compound; space group; theory; result
Ag₂CdGeSe₄; No. 121; DFT-PBE; "unit cell volume 436.6 Å³; number of atoms in the cell 16"
Y₂Rh₅B₂; No. 55; DFT (r2SCAN); "unit cell volume 274.5 Å³; number of formula units Z 2"
InAlPSb; No. 160; MACE-MPA-0 (machine-learned potential); "unit cell volume (hexagonal axes) 666.3 Å³; number of formula units Z 6"
Pd3CuGa4; R3; DFT (r2SCAN); unit cell volume (hexagonal axes, 24 atoms) 347.8 Å³
ThZnSi; No. 194; DFT (r2SCAN); unit cell volume (Z = 2) 125.8 Å³
W2Ir3Zn; P4/mmm; MACE-MPA-0 (machine-learned potential); "unit cell volume 88.80 Å³; number of formula units Z 1"
TiMoCu; No. 129; PET-MAD-S 1.6 (machine-learned potential); unit cell volume (6 atoms) 87.13 Å³
Ag₂ZnTiS₄; No. 82; hybrid DFT (HSE06); unit cell volume (16 atoms) 354.2 Å³
wurtzite mercury sulfide; -; DFT-PBEsol; "unit cell volume (Z = 2) 102.2 Å³; volume per atom 25.54 Å³"
Nb₂O₅ (niobium pentoxide); No. 87; DFT (r2SCAN); "unit cell volume 903.8 Å³; number of atoms in the cell 56"
Nb2W; Fmmm; DFT (r2SCAN); "unit cell volume (12 atoms) 206.0 Å³; volume per atom 17.17 Å³"
GeSeS; No. 5; DFT (r2SCAN); unit cell volume (30 atoms) 1143 Å³